DFT results

With DFT-r2SCAN, we obtain for V4AgS8 (I-4m2) a unit cell volume of 460.1 Å³ and a number of formula units Z of 2. With PET-OMAD-S (machine-learned potential), we obtain for TiMoC (Cm) a unit-cell volume (Z = 6) of 221.4 Å³. With r²SCAN+rVV10, we obtain for RbLiPaSe3 (No. 63) a unit-cell volume of 686.2 Å³ and a number of formula units Z of 4. Calculations on B2 TiNi (Pm-3m) with PET-OMat-S (machine-learned potential) yield a unit-cell volume of 27.12 Å³ and a number of formula units Z of 1. With DFT-r2SCAN, we obtain for CuZn2IrO6 (No. 14) a unit cell volume of 209.2 Å³ and a number of atoms in the cell of 20. Calculations on LiBaGaF6 (No. 149) with DFT-r2SCAN yield a unit-cell volume of 130.5 Å³ and a number of atoms in the cell of 9. With PET-OMat-S (machine-learned potential), we obtain for ZnCuCo4S8 (No. 216) a unit cell volume of 873.0 Å³ and a number of formula units Z of 4. With DFT-PBEsol, we obtain for Hg2SeTe (No. 31) a volume of the unit cell of 253.6 Å³, a number of formula units Z of 2 and a volume per atom of 31.70 Å³. Calculations on LaGa2 (No. 191) with PW91 yield a unit cell volume of 72.76 Å³, a number of atoms in the cell of 3 and a volume per atom of 24.25 Å³. Calculations on Pd2AuBi (No. 225) with DFT-r2SCAN yield a volume of the conventional unit cell of 291.5 Å³, a number of atoms in the cell of 16 and a volume per atom of 18.22 Å³. With rVV10, we obtain for TeAsF (No. 156) (remark: doubtful: it relaxed to a cell whose proportions differ from the given one's by over 8%) a unit cell volume (Z = 1) of 64.87 Å³. Calculations on Th4Ge3Bi (No. 47) with r²SCAN+rVV10 yield a unit cell volume of 236.0 Å³ and a number of atoms in the cell of 8. Calculations on SrCaRu2O6 (No. 225) with DFT-PBE yield a conventional cell volume of 489.8 Å³ and a number of formula units Z of 4. With r²SCAN+rVV10, we obtain for rock salt KF a unit cell volume of 147.0 Å³ and a number of atoms in the cell of 8. With DFT-PBEsol, we obtain for BiMoN3 (No. 63) a conventional cell volume of 283.3 Å³ and a number of formula units Z of 4. With DFT-r2SCAN, we obtain for Be3B2O6 (Cm) a unit cell volume (22 atoms) of 155.1 Å³. With optB86b-vdW, we obtain for alpha-PtO2 (No. 164) a unit cell volume (Z = 1) of 35.22 Å³. With HSE06+D3, we obtain for In2SnSe (No. 122) a unit cell volume (16 atoms) of 505.1 Å³. With r²SCAN+rVV10, we obtain for CsCl-type TiBe a unit cell volume of 24.98 Å³ and a number of formula units Z of 1. Calculations on W10NiC10 (No. 156) with DFT-r2SCAN yield a unit cell volume of 224.5 Å³, a number of formula units Z of 1 and a volume per atom of 10.69 Å³. Calculations on FrCsTe (No. 216) with r²SCAN+rVV10 yield a conventional cell volume of 712.8 Å³ and a number of atoms in the cell of 12. With PET-OMat-S (machine-learned potential), we obtain for Sc5RhAu4 (No. 123) a volume of the unit cell (10 atoms) of 191.2 Å³ and a volume per atom of 19.12 Å³. With rev-vdW-DF2, we obtain for InAlCl6 (No. 5) a unit cell volume of 389.3 Å³, a number of formula units Z of 2 and a volume per atom of 24.33 Å³. With DFT-PBEsol, we obtain for Zr5Te3S (Cm) a unit cell volume of 416.2 Å³, a number of formula units Z of 2 and a volume per atom of 23.12 Å³. With DFT-r2SCAN, we obtain for tetragonal CaWO4 a unit cell volume of 311.8 Å³ and a number of formula units Z of 4. With SevenNet-0 (machine-learned potential), we obtain for Rb2MnF4 (No. 139) a unit-cell volume of 262.5 Å³ and a number of formula units Z of 2. With DFT-r2SCAN, we obtain for BaNbS3 (No. 194) a volume of the unit cell of 237.2 Å³, a number of atoms in the cell of 10 and a volume per atom of 23.72 Å³. Calculations on TeO3 (No. 167) with DFT-r2SCAN yield a unit cell volume (hexagonal axes, 24 atoms) of 277.0 Å³ and a volume per atom of 11.54 Å³. Calculations on M'-YTaO4 (No. 13) with MACE-MPA-0 (machine-learned potential) yield a cell volume V (Z = 2) of 152.8 Å³ and a volume per atom of 12.73 Å³. Calculations on Pd4GeSi (No. 123) with PET-OMat-S (machine-learned potential) yield a unit cell volume of 97.84 Å³ and a number of formula units Z of 1. Calculations on LiRaBiSe3 (P21/m) with r²SCAN+rVV10 yield a unit cell volume of 352.7 Å³, a number of formula units Z of 2 and a volume per atom of 29.39 Å³. Calculations on RhGa3 (No. 136) with DFT-PBE yield a cell volume V of 286.2 Å³ and a number of formula units Z of 4.